Ba3HfSnSe4S3 (space group P63)
functional: r²SCAN+rVV10
unit cell volume: 740.6 Å³
number of formula units Z: 2